{"compound": "In2SnGeTe4", "space_group": "P2/m", "method": "r2SCAN+rVV10", "remark": "metallic, and in good metals electrons carry most of the heat", "bulk over shear modulus": 2.47, "longitudinal sound speed [km/s]": 3.40, "transverse sound speed [km/s]": 1.75, "mean sound speed [km/s]": 1.95, "Debye temperature [K]": 189, "minimum lattice thermal conductivity [W/(m K)]": 0.40}
{"compound": "Y2MgCoC", "space_group": "P4/mmm", "method": "r²SCAN", "remark": "metallic, and in good metals electrons carry most of the heat", "bulk over shear modulus": 1.57, "longitudinal sound speed [km/s]": 5.76, "transverse sound speed [km/s]": 3.38, "mean sound speed [km/s]": 3.75, "Debye temperature [K]": 418, "minimum lattice thermal conductivity [W/(m K)]": 0.98}